DFT results

KGd(CO3)2 (C2/c)
functional: r2SCAN
antiferromagnetic-to-paramagnetic transition temperature: 0.45 K
T_ord (mean field): 0.96 K
asymptotic Curie temperature: -1.2 K
magnon band width: 0.078 meV
maximum magnon velocity v_max: 0.039 km/s
slowest magnon speed: 0.02 km/s

Sr2AlGeP (P2_1/m)
functional: r2SCAN+rVV10
11 component of the elastic stiffness tensor in Voigt notation: 65.9 GPa
12 component of the elastic stiffness tensor in Voigt notation: 21.3 GPa
13 component of the elastic stiffness tensor in Voigt notation: 25.5 GPa
22 component of the elastic stiffness tensor in Voigt notation: 108 GPa
23 component of the elastic stiffness tensor in Voigt notation: 19.0 GPa
33 component of the elastic stiffness tensor in Voigt notation: 59.8 GPa

C4O8N8Cl4 (P2_1/c)
functional: r2SCAN+rVV10 shifted to the HSE06 gap
refractive index (589 nm, 13° from c): 1.90
refractive index nb at 589 nm: 1.91
real part of the refractive index at 589 nm with the electric field 36° off the a axis: 2.09

WFe2Pt (I-4m2)
functional: r2SCAN
remark: doubtful
formation energy per atom: -0.02 eV atom⁻¹

Pb4TiO6 (Cc)
functional: r2SCAN
remark: signs depend on the cell's orientation
piezoelectric strain coefficient d11: 4.0 pC/N
piezoelectric strain coefficient d12: -7.4 pC/N
piezoelectric strain coefficient d13: 0.0 pC/N
piezoelectric strain coefficient d15: -7.2 pC/N
piezoelectric strain coefficient d24: 12.6 pC/N
piezoelectric strain coefficient d26: 18.6 pC/N

SrMnO4 (P21/c)
functional: r2SCAN+U
centroid of the phonon DOS: 361 cm^-1
Debye temperature θD from the average phonon frequency: 692 K
width of the widest forbidden frequency range between phonon bands: 386 cm^-1
zero-point energy correction: 67.1 meV atom⁻¹
mass-specific isochoric heat capacity at 298 K: 0.550 J g⁻¹ K⁻¹

Zr5CSb3 (P6_3/mcm)
functional: PBEsol
net spin moment: 0.00 Bohr magnetons per atom

ZrNi3 contact on 4H-SiC (0001)
functional: r2SCAN
interface energy: 0.89 J m⁻²

gadolinium pyrosilicate (Gd2Si2O7) (C2/m), temperature: 300
functional: Boltzmann equation in the hybrid HSE06
remark: without scattering by spins
mean phonon thermal conductivity at room temperature from Boltzmann transport with the HSE06 hybrid functional: 7.16 W m-1 K-1
lattice contribution to the thermal conductivity at room temperature, minimized over direction (Boltzmann equation, HSE06 hybrid functional): 5.01 W m-1 K-1
ratio of largest to smallest principal lattice thermal conductivity at room temperature from the phonon Boltzmann equation at the HSE06 level: 1.84

PrFe4Sb12 (Im-3)
functional: r2SCAN
formation energy per atom: -0.11 eV atom⁻¹

LaZn3As3 (Pnma)
functional: r2SCAN
calculated minimum direct band gap: 0.50 eV

K2UTaO6 (Fm-3m)
functional: r2SCAN+U
11 component of the elastic stiffness tensor in Voigt notation: 347 GPa
12 component of the elastic stiffness tensor in Voigt notation: 85.8 GPa
44 component of the elastic stiffness tensor in Voigt notation: 69.9 GPa